First-principles data

* thorium oxyfluoride [P2_1/m]: DFT-r2SCAN volume of the unit cell 125.4 Å³, number of formula units Z 2
* Zn2InCrS5 [P3m1]: r²SCAN+rVV10 unit cell volume (Z = 8) 1424 Å³
* Ti2O3(SO4) [C2/m]: DFT-HSE06 cell volume (40 atoms) 546.4 Å³
* Ni5Ag3 [Cmmm]: DFT-PBEsol unit-cell volume (Z = 2) 203.1 Å³, volume per atom 12.69 Å³
* La2B2O4SeS [Cm]: optB88-vdW unit cell volume 445.2 Å³, number of atoms in the cell 20
* CrMn2Si [Fm-3m]: DFT-PBEsol conventional cell volume (Z = 4) 169.6 Å³, volume per atom 10.60 Å³
* ordered Sn0.5Si2.5Pb [Cm]: DFT-r2SCAN volume of the unit cell 420.5 Å³, number of atoms in the cell 16
* Sr2La3NpN6 [C2/m]: DFT-r2SCAN volume of the unit cell (24 atoms) 429.4 Å³
* C12H12N2Te2 [P-1]: rVV10 volume of the conventional unit cell (Z = 1) 315.3 Å³
* SrAg2SiS4 [I-42m]: r²SCAN+rVV10 volume of the conventional unit cell 344.6 Å³, number of atoms in the cell 16
* MgSc4Al5 [P4/mmm]: PET-MAD-S 1.6 (machine-learned potential) unit-cell volume 192.8 Å³, number of atoms in the cell 10, volume per atom 19.28 Å³
* Pb2SnSTe2 [Cm]: DFT-r2SCAN (remark: doubtful: the cells may differ in a second way, such as a distortion that only some of them made, so their differences needn't come from the stated change) unit cell volume (Z = 2) 379.4 Å³
* Ir3Zn2Ge [P4/nmm]: DFT-r2SCAN unit cell volume (12 atoms) 163.7 Å³
* Sr3SnS4 [R3m]: DFT-r2SCAN cell volume V (hexagonal axes) 659.3 Å³, number of formula units Z 3
* C12H14CdCl4N2 [P2_1/c]: r²SCAN+rVV10 cell volume V (Z = 2) 756.4 Å³
* KSbTe2 [R3m]: DFT-r2SCAN unit cell volume (hexagonal axes) 432.8 Å³, number of formula units Z 3